{"compound": "monoclinic rubidium cadmium zinc oxide Rb2CdZn2O4", "space_group": "C2/m", "method": "DFT (LDA)", "cell volume V [Å³]": 275.6, "number of atoms in the cell": 18}
{"compound": "cubic cesium rubidium zinc selenide CsRbZnSe", "space_group": "F-43m", "method": "DFT (r2SCAN)", "cell volume V [Å³]": 597.2, "number of formula units Z": 4, "volume per atom [Å³]": 37.33}
{"compound": "cubic CsTlNaYCl6", "space_group": "F-43m", "method": "optB88-vdW", "cell volume V (40 atoms) [Å³]": 1201}
{"compound": "BaCu2Al", "space_group": "R-3m", "method": "PET-OMAD-S (machine-learned potential)", "cell volume V (hexagonal axes, Z = 3) [Å³]": 269.1, "volume per atom [Å³]": 22.42}
{"compound": "tetragonal Na5CuO2Te", "space_group": "P4/mmm", "method": "DFT (r2SCAN)", "cell volume V [Å³]": 183.7, "number of atoms in the cell": 9, "volume per atom [Å³]": 20.41}
{"compound": "rhombohedral Mn4O3(OH)3Br2", "space_group": "R3m", "method": "DFT-PBE", "cell volume V (hexagonal axes, 45 atoms) [Å³]": 588.6}
{"compound": "Ti3Hg", "space_group": "Pm-3m", "method": "DFT-PBE", "cell volume V (Z = 1) [Å³]": 71.03, "volume per atom [Å³]": 17.76}
{"compound": "AgGeP", "space_group": "R3m", "method": "DFT (r2SCAN)", "cell volume V (hexagonal axes, 9 atoms) [Å³]": 199.2}
{"compound": "tetragonal intermetallic NbRuPt2", "space_group": "P4/mmm", "method": "TM", "cell volume V (4 atoms) [Å³]": 59.97}
{"compound": "alpha-AgGaO2", "space_group": "R-3m", "method": "MACE-MPA-0 (machine-learned potential)", "cell volume V (hexagonal axes) [Å³]": 150.7, "number of formula units Z": 3}
{"compound": "monoclinic SbAsP2", "space_group": "Cm", "method": "SCAN+rVV10", "cell volume V [Å³]": 612.4, "number of formula units Z": 6}
{"compound": "orthorhombic cesium magnesium iron fluoride CsMgFeF6", "space_group": "Imma", "method": "PBE+U", "cell volume V [Å³]": 579.2, "number of atoms in the cell": 36, "volume per atom [Å³]": 16.09}